Al1 Si1 Zr2 (Amm2, orthorhombic) was studied in DFT (r2SCAN), where its conventional cell volume (8 atoms) equals 150.2 Å³ and its volume per atom equals 18.78 Å³.
CsSrBiO3 (P63mc) was studied in DFT (r2SCAN), where its conventional cell volume (Z = 2) equals 256.0 Å³.
Within DFT (LDA), PbZnSeTe (R3m) is found to have a conventional cell volume (hexagonal axes, 12 atoms) of 363.1 Å³ and a volume per atom of 30.26 Å³.
Au1 Sb1 Sr1 (P-6m2, hexagonal) was studied in optB88-vdW, where its conventional cell volume equals 260.3 Å³, its number of atoms in the cell equals 9 and its volume per atom equals 28.92 Å³.